Computed values

We ran r²SCAN+DMFT at 600 K on Li2VN2 (P4_2/nmc, tetragonal) (double counting: following, bands: r2scan, kelvin: 600) and found that its magnetic ions' share of the states at the poorer edge of the gap by DMFT, taken as 0 if there is no gap or a wide band sets it is 0.00 %.
We ran r2SCAN on Ti6NbBi (Amm2) and found that its volume is 18 Å³ per atom.
We ran r²SCAN+rVV10 on BiAuS2 (Cm, monoclinic) and found that its hole mass (at 6° from the normal to the bc plane) is 0.33 m_e, its hole mass (along b) is 0.89 m_e and its hole mass (at 6° from c) is 1.5 m_e.
We ran r2SCAN on BaMg(CO3)2 (R-3) and found that its bulk over shear modulus is 2.19, its longitudinal sound speed is 5.67 km/s, its transverse sound speed is 3.02 km/s, its mean sound speed is 3.38 km/s, its Debye temperature is 437 K and its minimum lattice thermal conductivity is 1.2 W/(m K).
When NiRu3Pt3 (Pnma, orthorhombic) is calculated with r2SCAN, the density is 16.04 g/cm³, the energy above competing phases is 56 meV/atom, the cohesive energy is 5.81 eV/atom and the states at Fermi level is 0.84 per eV per atom.
When a Cu substitutional on Mg in K2MgH4 (I4/mmm, tetragonal) is calculated with r²SCAN with HSE06 band edges (remark: further charges may be stable), the zero phonon line (hole capture at charge 0) is 2.42 eV and the relaxation energy (hole capture at charge 0) is 1.65 eV.
When HfCrIn5 (P4/mmm, tetragonal) is calculated with r2SCAN, the states at Fermi level with spin-orbit coupling is 0.35 per eV per atom.
When ZnBeSe2 (I-42d) is calculated with r2SCAN, the elastic constant (C11) is 111 GPa, the elastic constant (C12) is 53.9 GPa, the elastic constant (C13) is 53.4 GPa, the elastic constant (C33) is 106 GPa, the elastic constant (C44) is 53.7 GPa and the elastic constant (C66) is 54.3 GPa.
When ScNi2P2 (P-3m1, trigonal) is calculated with PBEsol, the volume is 14 Å³ per atom.
When Ag2InAlO4 (P-3m1, trigonal) is calculated with r²SCAN+SOC (remark: The undoped crystal's own electrons and holes change the coefficient by 10 μV/K or more up to 10¹⁸ per cm³ at 900 K, and the second set's often at heavier doping and lower temperature too. Those values hang on the gap, and on giving electrons and holes the same relaxation time. r2SCAN usually makes a gap too narrow. HSE06 gives these bands a gap of 2.03 eV), the undoped Seebeck coefficient with scattering by density of states (900 K) is -587 μV/K.
When Li2CdNiF6 (R3) is calculated with r²SCAN+U, the calculated least direct gap is 4.61 eV.
We ran r2SCAN on ScIn(AsO4)2 (I-4m2, tetragonal) and found that its electron Frohlich coupling is 1.61, its electron polaron binding is 108 meV, its electron polaron mass is 0.50 m_e, its hole Frohlich coupling is 4.59, its hole polaron binding is 325 meV and its mean longitudinal polar phonon is 66 meV.
We ran HSE06 on an Al substitutional on Hf in HfAs2O7 (P2_1/c, monoclinic) (remark: further charges may be stable) and found that its transition level above valence band (+1/0) is 0.48 eV, its transition level below conduction band (+1/0) is 5.76 eV, its transition level above valence band (0/-1) is 1.22 eV and its transition level below conduction band (0/-1) is 5.03 eV.
We ran rev-vdW-DF2 on Cu6Zn2N (Fm-3m, cubic) and found that its density of states within about 0.2 eV of the Fermi level is 0.383 states/eV per atom.
When PdRu6 (C2/m, monoclinic) is calculated with r²SCAN+SOC, the density of states within about 0.4 eV of the Fermi level is 1.070 states/eV per atom.
We ran r2SCAN on Ti8AlC4 (I4/m) and found that its volume is 13 Å³ per atom.
When LiPbVO5 (C2/c) is calculated with r²SCAN shifted to the HSE06 gap, the refractive index at long wavelengths is 2.04, the electronic permittivity is 4.14, the refractive index at 589 nm is 2.11, the birefringence at long wavelengths is 0.091, the birefringence at 589 nm is 0.090 and the Abbe number is 17.
We ran r2SCAN on GaAl3N4 (Pmn2_1, orthorhombic) and found that its rms displacement at 298 K (Ga, a) is 0.055 Å, its rms displacement at 298 K (Ga, b) is 0.055 Å, its rms displacement at 298 K (Ga, c) is 0.057 Å, its rms displacement at 298 K (Al, a) is 0.055 Å, its rms displacement at 298 K (Al, b) is 0.055 Å and its rms displacement at 298 K (Al, c) is 0.057 Å.
We ran r²SCAN+rVV10 on CsRb2Ba2Br7 (Imm2) and found that its electron effective mass is 0.47 electron masses.
We ran PET-OMAD-S (machine-learned potential) on a neutral Hf vacancy in HfZrTiTe6 (P3m1, trigonal) (vs. pure elements, 36 atoms/cell) (remark: doubtful: it includes the strain energy of another functional's geometry) and found that its formation energy is 4.6 eV.
When Rb2NiHCl6 (C2/m) is calculated with r²SCAN+U+rVV10, the nearest neighbours (H–Cl) is 1.56 Å, the nearest neighbours (Ni–Cl) is 2.21 Å and the nearest neighbours (Rb–Cl) is 3.36 Å.
When the 119Sn Mössbauer spectrum of ZrAuZnSn (Pmmm) is calculated with r2SCAN, the isomer shift against CaSnO3 or SnO2 (Sn) is 1.88 mm/s, the quadrupole splitting (Sn) is -1.97 mm/s, the field gradient Vzz (Sn) is 23.7 ×10²¹ V/m² and the field gradient's asymmetry (Sn) is 0.10.
When a Si substitutional on As in monazite-type LaAsO4 (P2_1/c, monoclinic) (1 in every 4 substituted) is calculated with HSE06, the calculated widest gap near the Fermi level is 4.339 eV, the calculated gap between filled and empty levels is 2.040 eV, the net spin moment of the cell is 1 μB and the largest spin moment on one atom is 0.692 μB.
We ran B3PW91 on CaMg2AsBi (P3m1, trigonal) and found that its calculated band gap is 1.6 eV.
We ran PBEsol on Tm3O4F (R-3m) and found that its density is 9.88 g/cm³ and its energy above competing phases is 48 meV/atom.
We ran r2SCAN on Ba4Al3Sn (Pmm2) and found that its magnetic moment is 0.2 μB per atom.
When CaMg3Hf4Co6 (Pm, monoclinic) is calculated with PET-OMat-S (machine-learned potential), the bulk modulus is 97 GPa.
When V5S9 (C2) is calculated with r2SCAN, the volume is 18 Å³ per atom.
When La3Ni6Ga2 (Im-3m, cubic) is calculated with r2SCAN, the electrons per atom (filled shells, Ga 4s) is 1.2, the band centre from the Fermi level (filled shells, Ga 4s) is -7.00 eV, the electrons per atom (filled shells, Ga 4p) is 2.3 and the band centre from the Fermi level (filled shells, Ga 4p) is -2.91 eV.
When Cu2SiS3 (Imm2) is calculated with HISS, the electron effective mass is 0.45 electron masses.
We ran r²SCAN+rVV10 on K3LaAc2Te6 (C2/m) and found that its electrons per atom (filled shells, K 3p) is 6.0, its band centre from the valence band top (filled shells, K 3p) is -13.26 eV, its electrons per atom (filled shells, La 5d) is 1.8, its electrons per atom (filled shells, La 4f) is 0.2, its band centre from the valence band top (filled shells, La 4f) is -0.60 eV and its electrons per atom (filled shells, Ac 6d) is 1.8.
We ran r2SCAN on Sc6CrO12 (R-3) and found that its energy above hull is 89 meV/atom, its cohesive energy is 6.58 eV/atom and its density is 4.10 g/cm³.